Calculated properties

At the HSE06 level, Ba2GeS4 in P21/m shows a calculated minimum direct band gap of 3.564 eV. According to N12, monoclinic NaO₄TaTl₂ in Cm, monoclinic has a calculated minimum direct band gap of 3.265 eV. At the r²SCAN50 level, monoclinic ordered InSe₀.₂₅S₀.₇₅ in Cm, monoclinic (+0.5% isotropic strain within the (100) plane) shows a calculated minimum direct band gap of 3.580 eV. According to DSH, monoclinic BaO₇Sn₂Zr in C2, monoclinic has a calculated minimum direct band gap of 5.720 eV.